DFT results

With r2SCAN+rVV10, we obtain for CsAgLaBrCl₄ in Ima2 a total spin moment of 0.00 μB/formula unit.

With r2SCAN+rVV10, we obtain for AgHg₄O₄F in C2/c a total spin moment of 0.00 μB/formula unit.

Calculations on EuCd₂P₂ in P-3m1 with DFT (LDA) yield a total spin moment of 6.98 μB/formula unit.

With DFT (r2SCAN), we obtain for TlPbSCl in Cmc21 a total spin moment of 0.00 μB/formula unit.